Formula	Symmetry	Functional	Result
MoSnS3Se	P3m1, No. 156	PBE+D3(BJ)	unit cell volume 241.7 Å³; number of formula units Z 2
In2GeO2	P2/m, No. 10	DFT (r2SCAN)	volume of the unit cell 1543 Å³; number of atoms in the cell 80; volume per atom 19.29 Å³
GeSi3	P2/m, No. 10	MACE-MPA-0 (machine-learned potential)	volume of the unit cell 169.8 Å³; number of formula units Z 2
lithium palladium niobium oxide Li3PdNb2O4	R-3m, No. 166	DFT (r2SCAN)	unit cell volume (hexagonal axes, 30 atoms) 315.0 Å³
β-ErH2	Fm-3m	DFT-PBEsol	unit cell volume 136.4 Å³; number of atoms in the cell 12
Ir7Rh2 intermetallic	P-31m, No. 162	DFT-PBEsol	unit cell volume (9 atoms) 125.3 Å³
AlB2-type magnesium diboride	P6/mmm, No. 191	r²SCAN-L	unit cell volume 28.27 Å³; number of atoms in the cell 3
In24MoAs7Te24	Cm, No. 8	r²SCAN+rVV10	unit cell volume 3696 Å³; number of atoms in the cell 112